First-principles data

Formula & Space group & Theory & Bare plasma frequency ω$_{pl}$ [eV] & Square root of the mean-square Fermi velocity [×10⁵ m/s] & ρ$_{0λ}$ product [×10⁻¹⁶ Ω m²] & Minimum plasma energy ħω_p [eV] & Largest principal plasma frequency [eV] & ρλ product along the best axis [×10⁻¹⁶ Ω m²] \\
\hline
Y$_{2}$CoIn & P4/mmm & r²SCAN & 3.89 & 5.49 & 19.0 & 2.98 & 4.27 & 15.6 \\